We ran r²SCAN+rVV10 on KCeCuCl6 (space group C2/c) and found that its heat of formation is -1.95 eV per atom. We ran DFT-HSE06 on Sn2SrO5 (space group #55) and found that its HSE06 BTE lattice thermal conductivity κL in the best-conducting direction at 300 K is 6.66 W/m-K.